Formula & Symmetry & Case & Theory & Remark & Result \\
\hline
BaLaRh2In4 & Amm2 & - & r²SCAN & - & C$_{11}$ 89.0 GPa; C$_{12}$ 72.0 GPa; C$_{13}$ 41.8 GPa; C$_{22}$ 110 GPa; C$_{23}$ 38.8 GPa; C$_{33}$ 79.3 GPa \\
K$_{3}$AmSb$_{2}$O$_{6}$ & P$\bar{3}$m1, no. 164 & - & r²SCAN & - & effective DOS N$_{v}$ (T = 300 K) 6.3e+20 per cm³; ΔE to next VB (same spin) 0.00 eV; energy distance to the opposite-spin VBM 1.93 eV \\
La$_{2}$Ru$_{2}$Ga$_{2}$C & - & (100) thin film, about 13 Å thick (on the ordered crystal's own axes) & GGA-PBEsol & - & electronic density of states near the Fermi level (within about 0.2 eV) 0.636 states/eV per atom \\
Co$_{3}$Zn$_{2}$Ge$_{2}$(01$\bar{1}$8) surface & R$\bar{3}$m, no. 166 & - & r²SCAN & - & work function 4.5 eV \\
Pd$_{2}$PtB & Pmmn, no. 59 & - & r²SCAN & - & Im ε$_{inter}$ at ħω = 0.5 eV 26; Im ε$_{inter}$ at ħω = 0.75 eV 29; Im ε$_{inter}$ at ħω = 1 eV 37; Im ε$_{inter}$ at ħω = 1.25 eV 38; Im ε$_{inter}$ at ħω = 1.5 eV 29; Im ε$_{inter}$ at ħω = 2 eV 18 \\
TiV2Mn & Immm & (100) surface, 8.8 Å film & WC & doubtful: it includes the strain energy of another functional's geometry & surface energy γ 2.9 J/m^2 \\
Zn4As2Br3 & Pa-3 & - & r²SCAN & - & heat of formation -0.6 eV atom⁻¹ \\
SrGaAs & Pnma & - & r²SCAN+rVV10 & - & Ga 4s PDOS per atom integrated over occupied states 1.2; E$_{F}$-referenced center of mass of the occupied Ga 4s partial DOS -6.98 eV; Ga 4p PDOS per atom integrated over occupied states 2.1; As 4s PDOS per atom integrated over occupied states 1.6; E$_{F}$-referenced center of mass of the occupied As 4s partial DOS -11.01 eV; As 4p PDOS per atom integrated over occupied states 4.3 \\
BaPb4Se5 & I4/m & (100) surface & r²SCAN+rVV10 & - & surface energy γ 0.4 J/m^2 \\
Cu$_{2}$RhO$_{2}$F & P6$_{3}$/mmc, no. 194 & - & r²SCAN & - & volume 11 Å^3/atom \\
C4H8Cl3MoO2 & P-1 & - & HSE & - & largest absolute integrated magnetization in any Mo atomic sphere 0.38 μ_B \\
SrLa$_{3}$In$_{4}$ & P4/mmm, no. 123 & - & r²SCAN & - & In 5p PDOS per atom integrated over occupied states 2.1; E$_{F}$-referenced center of mass of the occupied In 5p partial DOS -1.38 eV \\
LiHg2TlTe4 & I-42m & - & r²SCAN & - & lowest ω$_{opt}$(Γ) (< 0 if imaginary) 24.05 cm^-1 \\
LiCo2O4 & P2/m & - & r²SCAN+U & - & C$_{46}$ -3.1 GPa \\
wurtzite GaN & P63mc & Fe on Ga's site & HSE & shallow levels aren't counted & most positive stable net charge 0 e; lowest stable charge state -1 e \\
C$_{4}$H$_{12}$Br$_{4}$FeP & F$\bar{4}$3m, no. 216 & at 0.5 GPa & r²SCAN & - & magnetic moment 0.2 Bohr magnetons per atom \\
MgNb$_{4}$O$_{10}$ & P1, no. 1 & n-type carriers & r²SCAN with spin–orbit coupling & The undoped crystal's own electrons and holes change the coefficient by 10 μV/K or more up to 10¹⁹ per cm³ at 600 K and up to 10²⁰ at 900 K, and the second set's often at heavier doping and lower temperature too. Those values hang on the gap, and on giving electrons and holes the same relaxation time. r2SCAN usually makes a gap too narrow. HSE06 gives these bands a gap of 1.26 eV & thermoelectric power at 900 K and a carrier density of 1e+18 cm⁻³ -190 uV/K; thermoelectric power at 900 K and a carrier density of 1e+19 cm⁻³ -234 uV/K; thermoelectric power at 900 K and a carrier density of 1e+20 cm⁻³ -308 uV/K; thermoelectric power at 900 K and a carrier density of 1e+21 cm⁻³ -147 uV/K \\
Ba$_{3}$ZnRu$_{2}$O$_{9}$ & P$\bar{3}$m1, no. 164 & - & r²SCAN & - & hull distance 10 meV per atom; cohesion energy 5.17 eV atom⁻¹; mass per unit volume 6.97 g/cm³ \\
YMnCrO5 (yttrium manganese chromium oxide) & P21/c & - & r²SCAN+U shifted to the HSE06 gap & - & calculated E$_{onset}$ − E$_{g}$ 0.02 eV; threshold energy for direct absorption of 10 per micrometer 1.88 eV; α at 589 nm (direct transitions only) 26 per μm; photovoltaic efficiency limit of a 0.5 μm film from direct optical transitions 27.8 % \\
FeCo$_{2}$Al$_{3}$ & P4/mmm, no. 123 & - & OFR2 & - & magnetic moment 0.1 Bohr magnetons per atom \\
LiSrTa2O6(OH) & Ama2 & electrons & r²SCAN with spin–orbit coupling & - & thermoelectric power at 600 K and a carrier density of 1e+18 cm⁻³ -541 uV/K; thermoelectric power at 600 K and a carrier density of 1e+19 cm⁻³ -343 uV/K; thermoelectric power at 600 K and a carrier density of 1e+20 cm⁻³ -149 uV/K; thermoelectric power at 600 K and a carrier density of 1e+21 cm⁻³ -42 uV/K \\
beta-monocalcium silicate & P$\bar{1}$, no. 2 & silicon vacancy (V$_{Si}$), site 2i at 0.23 0.55 0.32 & r²SCAN with HSE06 band edges & further charges may be stable & full width at half maximum of the emission band at 300 K for hole capture at charge -2 0.76 eV \\
thallium aluminum molybdate (TlAlMo$_{2}$O$_{8}$) & P$\bar{3}$m1, no. 164 & - & r²SCAN & - & in-plane (ab) electron effective mass 3.9 m_e; m$_{e}$*[001] 6.9 m_e \\
CaZr$_{2}$N$_{3}$ & I4/mmm, no. 139 & - & GGA-PBEsol & - & volume 12 Å^3/atom \\